DFT results

Formula  Space group  Method  Result
Pd10ZnIn  C2/m  HISS  unit cell volume (Z = 2) 363.5 Å³
Al4NbC5  I4/m  r²SCAN  unit cell volume 200.3 Å³; number of atoms in the cell 20
Cd3V2O8  P-1  r²SCAN  unit cell volume 171.7 Å³; number of atoms in the cell 13
ordered ZnSe0.8Te0.2  I-4m2  PET-OMAD-S (machine-learned potential)  unit cell volume (20 atoms) 469.2 Å³
Ac4O4BrCl3  I4mm  PBEsol  unit cell volume 509.6 Å³; number of atoms in the cell 24
CuAu2AsSe4  I-4  r²SCAN+rVV10  unit cell volume (16 atoms) 379.0 Å³
Ti4MnInGa2  P4/mmm  r²SCAN  unit cell volume (8 atoms) 133.2 Å³; volume per atom 16.65 Å³
Ta2PdAuAl2  C2/m  HSE03  unit cell volume (12 atoms) 190.2 Å³
Tb2FeHg8  P4/mmm  PBE  unit cell volume 263.2 Å³; number of formula units Z 1
Cs2AgTaS4  Fddd  PET-OMAD-S (machine-learned potential)  unit cell volume (Z = 8) 2013 Å³
HgSn4Se5  I4/m  PET-MAD-S 1.6 (machine-learned potential)  unit cell volume 529.8 Å³; number of atoms in the cell 20; volume per atom 26.49 Å³
CaCuAl  I4/mmm  LDA  unit cell volume (Z = 4) 243.3 Å³
CdI2-type HfS2  -  r²SCAN+rVV10  unit cell volume (3 atoms) 67.15 Å³
beta′-AgZn  Pm-3m  r²SCAN  unit cell volume 31.00 Å³; number of formula units Z 1
AsAlNSb  R3m  r²SCAN  unit cell volume (hexagonal axes, Z = 3) 246.6 Å³; volume per atom 20.55 Å³
YNb2Ru3  P4/mmm  r²SCAN  unit cell volume 103.7 Å³; number of atoms in the cell 6
C7Si  R3m  r²SCAN+SOC  unit cell volume (hexagonal axes, 24 atoms) 163.3 Å³; volume per atom 6.805 Å³
LaAgSb  P63/mmc  N12  unit cell volume (6 atoms) 152.7 Å³
reidite (ZrSiO4)  -  PBEsol  unit cell volume 234.6 Å³; number of atoms in the cell 24; volume per atom 9.774 Å³
La2CCl2  P-3m1  r²SCAN+D4  unit cell volume 131.8 Å³; number of formula units Z 1
HfTiSi2C4  P3m1  MACE-MPA-0+D3(BJ) (machine-learned potential)  unit cell volume 98.43 Å³; number of formula units Z 1
CuZnHgBTe4  I-4  PET-OMAD-S (machine-learned potential)  unit cell volume 412.0 Å³; number of atoms in the cell 16
Ba2AuO2Br  R-3m  vdW-DF2  unit cell volume (hexagonal axes, Z = 3) 522.7 Å³
WC-type NbN  P-6m2  r²SCAN  unit cell volume (2 atoms) 21.72 Å³; volume per atom 10.86 Å³
Bi3ScO6  P3m1  PBEsol  unit cell volume (Z = 1) 141.4 Å³
Ta2MoWSi2C6  Cm  r²SCAN+D3(BJ)-ATM  unit cell volume 295.1 Å³; number of formula units Z 2; volume per atom 12.30 Å³
La4Al3O10  I4/mmm  r²SCAN+rVV10  unit cell volume 393.0 Å³; number of atoms in the cell 34; volume per atom 11.56 Å³
Ba2GaSn6  Fm-3m  PBEsol  unit cell volume (Z = 4) 1059 Å³; volume per atom 29.42 Å³
Mg2CoSn  P63/mmc  PBEsol  unit cell volume (Z = 2) 142.8 Å³
La2ScAg  I4/mmm  PBEsol  unit cell volume 429.5 Å³; number of atoms in the cell 16; volume per atom 26.84 Å³
Au4Al3  Fmmm  SevenNet-0 (machine-learned potential)  unit cell volume (28 atoms) 479.5 Å³; volume per atom 17.13 Å³
Sr3Au4Zn2Al2  P-3m1  r²SCAN  unit cell volume 271.1 Å³; number of formula units Z 1